First-principles data

A sheet of ZrSnS2Se2 (+1% biaxial strain in its plane) was studied in r2SCAN, where its strain energy equals 1.884 meV/atom and its mean normal membrane stress (tension positive) equals 0.782 N/m.
Within r2SCAN, Fr$_4$Na$_4$Te$_3$Se (#107) (+1% uniaxial deformation along [110]) is found to have a strain energy of 0.263 meV/atom and an axial stress under uniaxial loading (tensile positive) of 0.224 GPa.
Within r2SCAN, gallium orthoniobate (GaNbO$_4$) (#216) (+1.5% uniaxial deformation along [110], cell otherwise fixed) is found to have a strain energy of 2.161 meV/atom and an axial stress under uniaxial loading (tensile positive) of 1.844 GPa.
Rb$_2$TiWN$_4$ (#82) (-1% biaxial strain parallel to (001)) was studied in PET-OMat-S (machine-learned potential), where its strain energy equals 0.969 meV/atom and its avg. in-plane stress (+ = tension) equals -0.813 GPa.
delafossite CuAlO2 (R-3m) (-2% uniaxial strain along [0001]) was studied in LAK, where its strain energy equals 7.377 meV/atom and its axial stress under uniaxial loading (tensile positive) equals -11.17 GPa.
ordered Cd$_{0.5}$Zn$_{0.5}$Te (#26) ([100], [001] shear strain component = +1.5%) was studied in Stillinger-Weber (force field), where its strain energy equals 0.392 meV/atom and its shear stress σ$_s$ equals 0.273 GPa.
Mg4ZnO5 (R-3m) (+1.6% biaxial strain in the (0001) plane, other dimensions held) was studied in rigid-ion Morse (force field), where its strain energy equals 5.994 meV/atom and its avg. in-plane stress (+ = tension) equals 6.128 GPa.
Within rVV10, Mo$_2$S$_2$SeTe (#8) (+2% biaxial strain parallel to (100)) is found to have a strain energy of 9.968 meV/atom and an avg. in-plane stress (+ = tension) of 3.712 GPa.
B-ditantalum pentoxide (+2.25% uniaxial deformation along [100]) was studied in r2SCAN, where its strain energy equals 4.811 meV/atom and its axial stress under uniaxial loading (tensile positive) equals 5.871 GPa.
Ba (Im-3m) (+3% biaxial strain in the (001) plane) was studied in PET-OMat-S (machine-learned potential), where its strain energy equals 2.837 meV/atom and its avg. in-plane stress (+ = tension) equals 0.236 GPa.
ordered In$_{0.5}$Al$_{0.5}$As (#156) (-1% biaxial strain parallel to (11$\bar{2}$0)) was studied in PET-OMAD-S (machine-learned potential), where its strain energy equals 1.740 meV/atom and its avg. in-plane stress (+ = tension) equals -1.104 GPa.
MgZnSSe (#115) (+3% biaxial strain parallel to (001)) was studied in PET-OMAD-S (machine-learned potential), where its strain energy equals 7.430 meV/atom and its avg. in-plane stress (+ = tension) equals 1.729 GPa.
Within PET-MAD-S 1.6 (machine-learned potential), beta-cristobalite silicon(IV) oxide (#122) (-2.4% biaxial strain parallel to (100)) is found to have a strain energy of 6.111 meV/atom and an avg. in-plane stress (+ = tension) of -2.766 GPa.
Within GFN1-xTB (tight binding), ordered Si$_{0.4375}$Ge$_{0.5625}$ (#156) (+2.4% uniaxial deformation along [0001]) is found to have a strain energy of 5.238 meV/atom and an axial stress under uniaxial loading (tensile positive) of 2.963 GPa.
delta-AuSn ((0001) biaxial strain, ε$_∥$ = +2.4%, ε$_⊥$ = 0) was studied in vdW-DF (remark: doubtful), where its strain energy equals 9.787 meV/atom.
MgZrIrIn (#216) ((001) biaxial strain, ε$_∥$ = +3%, ε$_⊥$ = 0) was studied in LAK, where its strain energy equals 26.68 meV/atom and its avg. in-plane stress (+ = tension) equals 7.202 GPa.
Within LAK, WMo$_2$Cr (#216) (-2.25% biaxial strain parallel to (001)) is found to have a strain energy of 27.88 meV/atom and an avg. in-plane stress (+ = tension) of -13.21 GPa.
Within rMS-RPBEl, HfFeAl$_5$ (#123) (-1.2% biaxial strain parallel to (110)) is found to have a strain energy of 3.535 meV/atom and an avg. in-plane stress (+ = tension) of -2.900 GPa.
ordered ZnSe$_{0.8}$Te$_{0.2}$ (#119) (-2% biaxial strain parallel to (100)) was studied in r2SCAN+D4, where its strain energy equals 7.101 meV/atom and its avg. in-plane stress (+ = tension) equals -2.438 GPa.
Within PBEsol, Y$_3$Sc$_3$RhPbSi (#174) (-3.6% biaxial strain parallel to (0001)) is found to have a strain energy of 20.17 meV/atom and an avg. in-plane stress (+ = tension) of -3.776 GPa.
SnSi$_5$ (#119) (+3.6% uniaxial deformation along [110], cell otherwise fixed) was studied in r2SCAN, where its strain energy equals 12.52 meV/atom and its axial stress under uniaxial loading (tensile positive) equals 4.942 GPa.
Ba$_3$HfZrTiO$_9$ (#156) (-1% biaxial strain parallel to (0001)) was studied in PET-OMat-S+D3(BJ) (machine-learned potential), where its strain energy equals 2.888 meV/atom and its avg. in-plane stress (+ = tension) equals -3.329 GPa.
Within PET-OMat-S+D3(BJ) (machine-learned potential), C$_{14}$H$_{18}$Au$_2$Cl$_4$N$_2$ (#12) (+1.5% biaxial strain parallel to (001)) is found to have a strain energy of 0.519 meV/atom and an avg. in-plane stress (+ = tension) of 0.371 GPa.
Within r2SCAN, ZrGeO4 (I41/a) (-1.5% biaxial strain in the (001) plane, other dimensions held) is found to have a strain energy of 9.744 meV/atom and an avg. in-plane stress (+ = tension) of -9.592 GPa.